First-principles data

Na₂Fe(SO₄)F₃ (P2₁/m) / r2SCAN+U / C_V at 50 K 46 J/(mol K) / C_V at 100 K 104 J/(mol K) / C_V at 200 K 173 J/(mol K) / C_V at 298 K 207 J/(mol K) / C_V at 600 K 249 J/(mol K) / C_V at 1000 K 264 J/(mol K)
Ca₄GeN₄ (P2₁/c) / r2SCAN / C_V at 50 K 22.5 J/(mol K) / C_V at 100 K 75.6 J/(mol K) / C_V at 200 K 147.6 J/(mol K) / C_V at 298 K 180.9 J/(mol K) / C_V at 600 K 211.5 J/(mol K) / C_V at 1000 K 219.6 J/(mol K)
Dy₂HfS₅ (Pnma) / r2SCAN / C_V at 50 K 48.0 J/(mol K) / C_V at 100 K 108.8 J/(mol K) / C_V at 200 K 164.8 J/(mol K) / C_V at 298 K 182.4 J/(mol K) / C_V at 600 K 195.2 J/(mol K) / C_V at 1000 K 197.6 J/(mol K)
La₃GaO₆ (Cmc2₁) / r2SCAN / C_V at 50 K 40 J/(mol K) / C_V at 100 K 100 J/(mol K) / C_V at 200 K 174 J/(mol K) / C_V at 298 K 207 J/(mol K) / C_V at 600 K 237 J/(mol K) / C_V at 1000 K 245 J/(mol K)
AgBiIn₄S₈ (R3m) / r2SCAN / C_V at 50 K 109 J/(mol K) / C_V at 100 K 211 J/(mol K) / C_V at 200 K 300 J/(mol K) / C_V at 298 K 325 J/(mol K) / C_V at 600 K 343 J/(mol K) / C_V at 1000 K 347 J/(mol K)
MgRhF₆ (P312) / r2SCAN / C_V at 50 K 23.2 J/(mol K) / C_V at 100 K 70.4 J/(mol K) / C_V at 200 K 133.6 J/(mol K) / C_V at 298 K 162.4 J/(mol K) / C_V at 600 K 188.8 J/(mol K) / C_V at 1000 K 195.2 J/(mol K)
Rb₂NaVF₆ (R3̄m) / r2SCAN+U / C_V at 50 K 62 J/(mol K) / C_V at 100 K 131 J/(mol K) / C_V at 200 K 196 J/(mol K) / C_V at 298 K 221 J/(mol K) / C_V at 600 K 241 J/(mol K) / C_V at 1000 K 246 J/(mol K)
MnAlGe (manganese aluminum germanide) (Pnma) / r2SCAN / C_V at 50 K 15.3 J/(mol K) / C_V at 100 K 42.0 J/(mol K) / C_V at 200 K 63.0 J/(mol K) / C_V at 298 K 69.0 J/(mol K) / C_V at 600 K 73.2 J/(mol K) / C_V at 1000 K 74.4 J/(mol K)
Na₆CdO₄ (P4₂/nmc) / r2SCAN / C_V at 50 K 40 J/(mol K) / C_V at 100 K 120 J/(mol K) / C_V at 200 K 209 J/(mol K) / C_V at 298 K 241 J/(mol K) / C_V at 600 K 265 J/(mol K) / C_V at 1000 K 271 J/(mol K)
LaCuSe2 (P21/c) / r2SCAN / C_V at 50 K 42.8 J/(mol K) / C_V at 100 K 76.4 J/(mol K) / C_V at 200 K 92.8 J/(mol K) / C_V at 298 K 96.4 J/(mol K) / C_V at 600 K 98.8 J/(mol K) / C_V at 1000 K 99.6 J/(mol K)
CaCuO₂ (Cmmm) / r2SCAN / C_V at 50 K 11.2 J/(mol K) / C_V at 100 K 36.0 J/(mol K) / C_V at 200 K 68.4 J/(mol K) / C_V at 298 K 82.4 J/(mol K) / C_V at 600 K 94.8 J/(mol K) / C_V at 1000 K 98.0 J/(mol K)
Zn₃V₂O₈ (zinc orthovanadate) (Cmce) / r2SCAN / C_V at 50 K 36 J/(mol K) / C_V at 100 K 107 J/(mol K) / C_V at 200 K 198 J/(mol K) / C_V at 298 K 244 J/(mol K) / C_V at 600 K 298 J/(mol K) / C_V at 1000 K 313 J/(mol K)
CuMn₂GeS₄ (I4̄2m) / r2SCAN / C_V at 50 K 57.6 J/(mol K) / C_V at 100 K 115.2 J/(mol K) / C_V at 200 K 168.0 J/(mol K) / C_V at 298 K 184.0 J/(mol K) / C_V at 600 K 195.2 J/(mol K) / C_V at 1000 K 198.4 J/(mol K)
ScPS4 (P-1) / r2SCAN+rVV10 / C_V at 50 K 25.8 J/(mol K) / C_V at 100 K 64.8 J/(mol K) / C_V at 200 K 108.6 J/(mol K) / C_V at 298 K 126.6 J/(mol K) / C_V at 600 K 142.8 J/(mol K) / C_V at 1000 K 147.0 J/(mol K)
Sc₃GeSe₂ (Immm) / r2SCAN / C_V at 50 K 33.6 J/(mol K) / C_V at 100 K 90.6 J/(mol K) / C_V at 200 K 130.2 J/(mol K) / C_V at 298 K 140.4 J/(mol K) / C_V at 600 K 147.0 J/(mol K) / C_V at 1000 K 148.8 J/(mol K)
CuInHfS₄ (Imma) / r2SCAN / C_V at 50 K 48.3 J/(mol K) / C_V at 100 K 98.7 J/(mol K) / C_V at 200 K 145.6 J/(mol K) / C_V at 298 K 160.3 J/(mol K) / C_V at 600 K 170.8 J/(mol K) / C_V at 1000 K 172.9 J/(mol K)